Within PET-MAD-S 1.6 (machine-learned potential), Sc2AlN3 (P4/mmm) is found to have a unit cell volume of 124.8 Å³ and a number of formula units Z of 2.
Within r2SCAN, K2In2Si3GeO12 (P1) is found to have a unit cell volume of 251.7 Å³ and a number of atoms in the cell of 20.
Within r2SCAN, Mg3Al2Se6 (R-3m) is found to have a unit cell volume (hexagonal axes) of 763.6 Å³ and a number of formula units Z of 3.
KGaTe2 (I-42d) was studied in HISS, where its unit cell volume equals 580.4 Å³ and its number of formula units Z equals 4.